DFT results

| compound | space group | method | valence spin splitting [meV] | valence spin splitting coefficient α [eV Å] | conduction spin splitting [meV] | conduction spin splitting coefficient α [eV Å] |
|---|---|---|---|---|---|---|
| MgGaIO6 | P-31c | r2SCAN with spin–orbit coupling | 0.00 | 0.00 | 0.00 | 0.00 |
| C<sub>10</sub>H<sub>10</sub>Cl<sub>2</sub>N<sub>2</sub>O<sub>8</sub> | #14 | r2SCAN with spin–orbit coupling | 0.00 | 0.00 | 0.00 | 0.00 |
| C<sub>12</sub>H<sub>8</sub>FeN<sub>10</sub> | #12 | r2SCAN with spin–orbit coupling | 0.00 | 0.00 | 0.00 | 0.00 |
| Br<sub>4</sub>ClTl<sub>5</sub> | #71 | r2SCAN with spin–orbit coupling | 0.00 | 0.00 | 0.00 | 0.00 |